DFT results

DFT-r2SCAN gives Pd₇Ni₂Sn₂Sb [P3̄m1] (at 4 GPa) a DOS within ~0.4 eV of EF of 0.488 states/eV per atom. DFT-r2SCAN predicts that CaTi₂O₄ [Cmcm] (-0.5% biaxial strain in the (001) plane) has a DOS within ~0.4 eV of EF of 0.422 states/eV per atom, an elastic strain energy of 0.685 meV per atom and an average in-plane stress (tensile positive) of -1.731 GPa. PBEsol+SOC predicts that MnFe₅Al₃ [Fmm2] (remark: doubtful) has a DOS within ~0.4 eV of EF of 0.880 states/eV per atom, a maximum atom-resolved spin moment of 1.488 Bohr magnetons and a largest orbital moment magnitude on any atom of 0.022 Bohr magnetons. DFT-HSE06 gives Nb4WCr3N4 [Amm2] (+0.5% uniaxial strain along [100]) a DOS within ~0.4 eV of EF of 0.272 states/eV per atom, an elastic strain energy of 0.501 meV per atom and a uniaxial tensile stress (negative in compression) of 2.643 GPa. DFT (LDA) predicts that a substitutional Ga impurity at the B site (GaB) in AlB2-type zirconium diboride [P6/mmm] (1 in 16) has a DOS within ~0.4 eV of EF of 0.111 states/eV per atom. DFT-PBEsol predicts that Hf₂PdAg₃ [P4mm] has a DOS within ~0.4 eV of EF of 0.415 states/eV per atom. DFT-r2SCAN predicts that a substitutional Na impurity at the Ta site (NaTa) in tantalum disilicide [P3₂12] (1 in 9) has a DOS within ~0.4 eV of EF of 0.266 states/eV per atom. mBEEF predicts that a neutral missing N atom (VN) (site 1 of 3) in Hf₅TiC₃N₃ [P3m1] (36-atom cell) has a DOS within ~0.4 eV of EF of 0.254 states/eV per atom. DFT-HSE06 predicts that tungsten mononitride [Pnma] has a DOS within ~0.4 eV of EF of 0.278 states/eV per atom. DFT-HSE06 predicts that a substitutional Ti impurity at the vanadium site (Ti_V) in Ta₂VRu₅ [Pbam] (1 in 4) has a DOS within ~0.4 eV of EF of 0.332 states/eV per atom. DFT-PBEsol predicts that ordered Ba₀.₅Sr₀.₅CaAg [C2/m] (2 + 2 superlattice) has a DOS within ~0.4 eV of EF of 0.897 states/eV per atom. DFT (LDA) gives Nb₃W₃Ga₂ [R32] a DOS within ~0.4 eV of EF of 0.932 states/eV per atom. BEEF-vdW predicts that Hf2Zr2Ni3As8 [P-4m2] has a DOS within ~0.4 eV of EF of 0.426 states/eV per atom. DFT-HSE06 gives a neutral missing Si atom (VSi) (site 3 of 3) in TiRu₆Si₅ [C2/m] (36-atom cell) a DOS within ~0.4 eV of EF of 0.152 states/eV per atom. DFT-PBEsol predicts that Rh₃Pd₃Zn₃In₂Ga [Cmm2] has a DOS within ~0.4 eV of EF of 0.352 states/eV per atom and a highest Γ-point phonon frequency of the simulation cell of 228.7 cm⁻¹. DFT-HSE06 gives Mn substituting for Ni (site 4 of 4) in Ru4IrNi2 [P3m1] (25% Mn) a DOS within ~0.4 eV of EF of 0.651 states/eV per atom. vdW-DF-cx gives antiperovskite La3AlN [Pm-3m] a DOS within ~0.4 eV of EF of 0.582 states/eV per atom. DFT-PBEsol predicts that a neutral native C interstitial (Cᵢ) in dititanium carbide [P3̄m1] (27-atom cell) has a DOS within ~0.4 eV of EF of 0.702 states/eV per atom. DFT-HSE06 predicts that fluorite-type PtIn₂ has a DOS within ~0.4 eV of EF of 0.328 states/eV per atom. MS-B86bl gives a neutral missing N atom (VN) (site 1 of 4) in Al₃N₂As [P3m1] (48-atom cell) a DOS within ~0.4 eV of EF of 0.137 states/eV per atom. HISS gives TaNi₃Si₂ [C2/m] a DOS within ~0.4 eV of EF of 0.347 states/eV per atom. vdW-DF3-opt1 predicts that a neutral In interstitial in In2S [R-3m] (24-atom cell) has a DOS within ~0.4 eV of EF of 0.317 states/eV per atom. BEEF-vdW predicts that Nb2Pd4TlGa [Pmmm] has a DOS within ~0.4 eV of EF of 0.683 states/eV per atom. DFT-r2SCAN predicts that neutral antisite Sb on the In sublattice (SbIn) in Ca₃InNSb₂ [Immm] (35-atom cell) has a DOS within ~0.4 eV of EF of 0.105 states/eV per atom. DFT-PBEsol predicts that Sr₂Au₄AlSn₃ [P4̄m2] has a DOS within ~0.4 eV of EF of 0.387 states/eV per atom. MS-B86bl gives Ti2NbC2Si [P-6m2] a DOS within ~0.4 eV of EF of 0.375 states/eV per atom. DFT-PBEsol predicts that a substitutional Cd impurity at the Ti site (CdTi) in Ti₂Ag [I4/mmm] (10% Cd) has a DOS within ~0.4 eV of EF of 0.798 states/eV per atom. HISS gives a neutral Pt-on-Cu antisite (next to 3 Al, 6 Cu and 3 Pt) in PtCu3Al [R3m] (35-atom cell) a DOS within ~0.4 eV of EF of 0.296 states/eV per atom. DFT-r2SCAN gives PdGe₂ [Cmce] (on the lattice of CoGe2) a DOS within ~0.4 eV of EF of 0.288 states/eV per atom. optB88-vdW gives P substituting for Se (site 2 of 2) in Nb2MoSe2Te4 [P3m1] (12.5% P) (remark: doubtful: the cells may differ in a second way, such as a distortion that only some of them made, so their differences needn't come from the stated change) a DOS within ~0.4 eV of EF of 0.648 states/eV per atom. DFT-PBEsol predicts that RhAuCd₂In₂ [P4mm] (1 + 1 superlattice) has a DOS within ~0.4 eV of EF of 0.481 states/eV per atom, a GH of 16.35 GPa, a VRH-averaged elastic modulus E of 46.13 GPa, a highest Γ-point phonon frequency of the simulation cell of 190.6 cm⁻¹, a Voigt-Reuss-Hill Poisson ratio ν_VRH of 0.411 and a longitudinal acoustic velocity (polycrystalline average) of 3.348 km s⁻¹. WC gives Zr₃Nb₃Pt₂ [R32] a DOS within ~0.4 eV of EF of 0.814 states/eV per atom.